{"formula": "YCuSn", "sg": "P4/nmm", "xc": "WC", "remark": "doubtful: it includes the strain energy of another functional's geometry", "ΔHf [eV atom⁻¹]": -0.6}
{"formula": "monoclinic Cs2KInF4", "sg": "Cm", "xc": "GGA-PBEsol", "ΔHf [eV atom⁻¹]": -2.4}